{"formula": "Lu6WO12", "sg": "R-3", "xc": "DFT-PBEsol", "unit cell volume (hexagonal axes, Z = 3) [Å³]": 721.6}
{"formula": "Mg8Pd2Sn3", "sg": "Cmmm, orthorhombic", "xc": "DFT (r2SCAN)", "cell volume [Å³]": 579.5, "number of atoms in the cell": 26}
{"formula": "Sn2Mo3O8", "sg": "Cm, monoclinic", "xc": "r²SCAN+rVV10", "conventional cell volume [Å³]": 379.1, "number of formula units Z": 2}
{"formula": "SrAg2S2", "sg": "I4/mmm, tetragonal", "xc": "DFT (r2SCAN)", "unit cell volume [Å³]": 214.3, "number of formula units Z": 2}